## CoFe₂Te₃Tl (P2₁/m)
r2SCAN results
conventional cell volume: 330.7 Å³
number of atoms in the cell: 14

## Ge₃TaTiV (Imm2)
r2SCAN results
conventional cell volume: 203.3 Å³
number of formula units Z: 2